Simulation summary

the study of a defect (r²SCAN, against HSE06's band edges) gives nitrogen at the oxygen position in alpha-BeO a defect formation energy at mid-gap under the most favorable growth conditions of 0.68 eV.
DFT (r2SCAN) predicts that CoRu3 (space group Pmmn) has a d ln M/d ln V of 3.40 and a bulk modulus −V(∂P/∂V) of 290 GPa.